Within r²SCAN+SOC, CdCl4CsK (space group P21/m) is found to have a r2SCAN gap with the coupling of 4.51 eV.